First-principles data

- Ge3Nb3N4O6 (space group Amm2): GGA-PBEsol unit cell volume 372.9 Å³, number of atoms in the cell 32, volume per atom 11.65 Å³
- zinc-blende AlP (space group F-43m): GGA-PBEsol unit cell volume (Z = 4) 163.7 Å³
- Y₂Sc₃N₅ (space group I4/mmm): GGA-PBE unit cell volume (20 atoms) 259.3 Å³
- NbReO6 (space group R3m): HSEsol unit cell volume (hexagonal axes) 332.6 Å³, number of formula units Z 3
- WCuNi₂ (space group I-4m2): GGA-PBEsol unit cell volume (Z = 2) 94.65 Å³, volume per atom 11.83 Å³
- CuCrTe2 (space group Cm): MACE-MPA-0 (machine-learned potential) (remark: not the ground state) unit cell volume (8 atoms) 194.5 Å³
- c-indium oxide: HSE unit cell volume (Z = 16) 1042 Å³
- Y₂Zr₂O₄NI₃ (space group P2₁/m): r2SCAN+rVV10 unit cell volume 494.2 Å³, number of atoms in the cell 24, volume per atom 20.59 Å³
- Co₄Se₅S₃ (space group R3): GGA-PBEsol unit cell volume (hexagonal axes) 527.7 Å³, number of formula units Z 3
- GaTe (space group R-3m): LDA unit cell volume (hexagonal axes) 351.1 Å³, number of formula units Z 6
- Fe₃InSn₅ (space group P6/mmm): r²SCAN unit cell volume (9 atoms) 201.7 Å³
- CuMn₂(PO₄)₂ (space group P-1): r2SCAN+U unit cell volume 153.8 Å³, number of atoms in the cell 13
- Zn₃Se₂Te (space group P3m1): sX-LDA unit cell volume 146.6 Å³, number of atoms in the cell 6
- Ti (titanium) (space group Im-3m): LDA unit cell volume 31.59 Å³, number of atoms in the cell 2
- Cs8Rb2KNaAs4 (space group Imm2): PET-OMAD-S (machine-learned potential) unit cell volume 1354 Å³, number of formula units Z 2
- Fe6ZnSi (space group R-3m): r²SCAN unit cell volume (hexagonal axes) 279.9 Å³, number of atoms in the cell 24
- Mg₃Y₃Zn₂Al (space group P-62m): r²SCAN unit cell volume (Z = 1) 207.7 Å³
- Pb3CdSn2Se6 (space group Cmmm): PET-OMat-S (machine-learned potential) unit cell volume 680.1 Å³, number of formula units Z 2
- In₃WO₃F₃ (space group R3): r²SCAN unit cell volume (hexagonal axes) 521.9 Å³, number of atoms in the cell 30
- Ba3PtN (space group Pm-3m): GGA-PBEsol unit cell volume 148.1 Å³, number of formula units Z 1
- CaC2-type barium peroxide: HSE unit cell volume (Z = 2) 99.30 Å³
- NbGe (space group Cmcm): r²SCAN unit cell volume (24 atoms) 415.2 Å³, volume per atom 17.30 Å³
- LiLaSb (space group P4/nmm): optB88-vdW unit cell volume 155.6 Å³, number of formula units Z 2
- WZnAl2 (space group I-4m2): PET-OMAD-S (machine-learned potential) unit cell volume 115.0 Å³, number of formula units Z 2
- Sr2LuSbO6 (space group C2/m): r²SCAN unit cell volume (20 atoms) 276.5 Å³
- Sc₄Zn₆SiGe (space group Fmm2): PET-MAD-S 1.6 (machine-learned potential) unit cell volume 813.6 Å³, number of atoms in the cell 48
- BeSnZnSe₃ (space group P3m1): PET-OMat-S (machine-learned potential) (remark: doubtful: it relaxed to a cell whose proportions differ from the given one's by over 8%) unit cell volume (Z = 1) 171.6 Å³
- Ag₂ZnSi₂ (space group C2/m): GGA-PBEsol unit cell volume 174.3 Å³, number of formula units Z 2
- HfSnSe₂Te₂ (space group Pm): r2SCAN+D3(BJ) unit cell volume (Z = 1) 177.0 Å³, volume per atom 29.50 Å³
- Sr₅(AsO₄)₃Cl apatite: r²SCAN unit cell volume 658.6 Å³, number of atoms in the cell 42
- CaGaTaO5 (space group C2/c): MACE-MPA-0 (machine-learned potential) unit cell volume 432.1 Å³, number of atoms in the cell 32
- LaYTe₃ (space group Pnma): HSE unit cell volume (20 atoms) 642.2 Å³, volume per atom 32.11 Å³